{"formula": "NdNi4B", "sg": "P6/mmm", "xc": "DFT (r2SCAN)", "plasma energy ħω_p [eV]": 3.48, "RMS Fermi velocity [×10⁵ m/s]": 4.10, "ρ·λ [×10⁻¹⁶ Ω m²]": 17.3, "lowest plasma frequency ω_p [eV]": 2.59, "ω_p,max [eV]": 4.79, "electrical resistivity times electron mean free path (ρ·λ) for transport along the best axis [×10⁻¹⁶ Ω m²]": 9.45}
{"formula": "FePd3Cu", "sg": "Cmcm", "xc": "DFT-PBEsol", "net magnetization [Bohr magnetons per atom]": 0.8}
{"formula": "CdBe2Se3", "sg": "Fdd2", "case": "Na_i", "xc": "r2SCAN, against HSE06's band edges", "donor ionization energy ΔE_D from the conduction band edge [eV]": 0.54, "acceptor transition level relative to the valence band maximum [eV]": 3.00, "depth of the defect's deepest level from the nearer band edge [eV]": 0.54}
{"formula": "Cs2AgSbCl6 double perovskite", "xc": "r2SCAN-L", "enthalpy of formation [eV atom⁻¹]": -1.5}
{"formula": "Ba3CaMo2O9", "sg": "C2", "xc": "r2SCAN+U and HSE06", "high-frequency relative permittivity": 4.99, "ionic dielectric constant ε_ion": 25.2, "n": 2.23, "birefringence": 0.070, "electronic zero-frequency reflectivity R(0)": 0.146, "electronic polarisability [Å³ per formula unit]": 29.6}
{"formula": "Y5O4(TeO3)2Br3", "sg": "C2/m", "xc": "hybrid DFT (HSE06)", "computed energy gap [eV]": 4.6}
{"formula": "Y3Sb5O12", "sg": "I-43m", "xc": "DFT (r2SCAN)", "maximum longitudinal piezoelectric stress coefficient [C m⁻²]": 0.30, "longitudinal d_max [pC/N]": 3.6, "largest shear component of the piezoelectric strain tensor [pC/N]": 6.2, "magnitude of d_h [pC/N]": 0.0, "highest longitudinal piezoelectric coefficient g [mV m/N]": 22.1, "maximum thickness-mode electromechanical coupling coefficient k_t² [%]": 0.4}
{"formula": "HfZr2S6", "sg": "P-31m", "case": "sheet, 3 layers", "xc": "r2SCAN+D3(BJ)", "energy of cleavage [J/m^2]": 0.4}
{"formula": "LiAgAl2Se4", "sg": "I-42m", "xc": "DFT-PBEsol", "enthalpy of formation [eV atom⁻¹]": -0.8}
{"formula": "VTe2", "sg": "R3m", "case": "P = 0.5 GPa", "xc": "rev-vdW-DF2", "net magnetization [Bohr magnetons per atom]": 0.3}
{"formula": "MgRePd6", "sg": "I4mm", "xc": "r2SCAN+rVV10", "remark": "doubtful: it includes the strain energy of another functional's geometry", "enthalpy of formation [eV atom⁻¹]": -0.1}
{"formula": "Gd3SiI3", "sg": "I4132", "xc": "r2SCAN+rVV10", "electric field gradient V_zz at Gd [×10²¹ V/m²]": 8.79, "Gd-site field-gradient asymmetry parameter": 0.71, "magnitude of e²qQ/h at the Gd site [MHz]": 270, "highest nuclear quadrupole resonance frequency of gadolinium [MHz]": 146, "electric field gradient V_zz at Si [×10²¹ V/m²]": 0.39, "Si-site field-gradient asymmetry parameter": 0.26}
{"formula": "TeO2(110) surface", "sg": "Ima2", "case": "O termination above Te", "xc": "DFT (r2SCAN)", "scalar surface stress ½ Tr f (positive if tensile) [N/m]": 0.9}
{"formula": "CoIr3", "sg": "Pmmm", "xc": "r2SCAN with spin–orbit coupling", "orbital magnetic moment of cobalt with spins along the b axis [μ_B]": 0.066}
{"formula": "TlCrCl3", "sg": "Pnma", "xc": "hybrid DFT (HSE06)", "largest absolute integrated magnetization in any Cr atomic sphere [μ_B]": 3.43}
{"formula": "V4SiC2", "sg": "Cmcm", "xc": "r2SCAN with the coupling to phonons", "linear specific heat coefficient γ_el (r2SCAN, incl. any SOC correction) [mJ/(mol K²)]": 12.02}
{"formula": "ScTiAl2", "sg": "P4/mmm", "xc": "DFT (r2SCAN)", "electric field gradient V_zz at Sc [×10²¹ V/m²]": -0.45, "Sc-site field-gradient asymmetry parameter": 0.00, "magnitude of e²qQ/h at the Sc site [MHz]": 2.39, "highest nuclear quadrupole resonance frequency of scandium [MHz]": 0.512, "electric field gradient V_zz at Ti [×10²¹ V/m²]": 2.48, "Ti-site field-gradient asymmetry parameter": 0.00}
{"formula": "Y8Pt3PTe4", "sg": "R-3m", "xc": "r2SCAN+rVV10", "dip position in the reflection spectrum [nm]": 690, "R_min at the reflectivity dip [%]": 18}
{"formula": "AuGeP2", "sg": "I-42d", "xc": "hybrid DFT (HSE06)", "mean atomic volume [A^3/atom]": 21}
{"formula": "Pt4Pd4Zn", "sg": "I4/mmm", "case": "(110) surface, 17.4 Å film", "xc": "DFT-PBEsol", "density of states within about 0.2 eV of the Fermi energy [states/eV per atom]": 1.227}
{"formula": "ZnSnSbAs", "sg": "Cc", "case": "C_As", "xc": "r2SCAN+rVV10 with HSE06 band edges", "acceptor ionization energy (0/-) [eV]": 0.01, "acceptor level (0/-) below E_c [eV]": 0.50}
{"formula": "CaReBr5Cl", "sg": "P1", "case": "same cell size and shape as CaMnBr5Cl", "xc": "DFT (LDA)", "highest spin magnetic moment among all atomic sites [μ_B]": 2.094}
{"formula": "ZrNbGe2Sb2", "sg": "P4mm", "case": "biaxially strained by -3% in the (001) plane", "xc": "MACE-MPA-0 (machine-learned potential)", "min. optical phonon freq. at Γ (imag. as negative) [1/cm]": 106.0}
{"formula": "Pt2Cu3Ga8", "sg": "Cmmm", "xc": "DFT (r2SCAN)", "mean atomic volume [A^3/atom]": 16}
{"formula": "WPd3(100) surface", "sg": "I4/mmm", "case": "3.8 Å thick film", "xc": "DFT-PBEsol", "work function Φ [eV]": 5.2}
{"formula": "Ac3Cu2GaO9", "sg": "P-3m1", "xc": "DFT (r2SCAN)", "separation of the two highest valence bands in the VBM spin channel [eV]": 0.71}
{"formula": "CuAl5Se8", "sg": "F-43m", "xc": "M06-SX", "computed energy gap [eV]": 2.0}
{"formula": "antifluorite K2Te", "case": "N_Te", "xc": "r2SCAN+rVV10 with HSE06 band edges", "transition level (2+/0) above E_v [eV]": 0.81, "transition level (2+/0) below E_c [eV]": 2.19, "acceptor ionization energy (0/-) [eV]": 2.81, "acceptor level (0/-) below E_c [eV]": 0.18}
{"formula": "hexagonal SmPO4", "case": "at 300 kelvin", "xc": "DFT (r2SCAN)", "Λ_median of heat-carrying phonons [nm]": 29, "median group velocity v_g of the heat carriers [km s⁻¹]": 3.0, "median heat-carrier lifetime [ps]": 7.7}
{"formula": "Ca3CoMnO6", "sg": "C2/c", "xc": "r2SCAN+U", "percentage lattice strain Δa/a at 1% volume dilatation": 0.30, "Δb/b (%) per 1% ΔV/V": 0.37, "relative change in cell parameter c (%) for a relative volume change of 1%": 0.33}
{"formula": "RhF4", "sg": "P21/c", "xc": "r2SCAN+rVV10", "vibrational free energy F_vib at T = 50 K [meV atom⁻¹]": 60, "vibrational free energy F_vib at T = 100 K [meV atom⁻¹]": 58, "vibrational free energy F_vib at T = 200 K [meV atom⁻¹]": 47, "vibrational free energy F_vib at T = 298 K [meV atom⁻¹]": 28, "vibrational free energy F_vib at T = 600 K [meV atom⁻¹]": -68, "vibrational free energy F_vib at T = 1000 K [meV atom⁻¹]": -250}
{"formula": "Pd4CuSn", "sg": "C2/m", "xc": "DFT (r2SCAN)", "Re(ε) at 633 nm": -8.4, "imaginary permittivity ε″ at 633 nm": 15}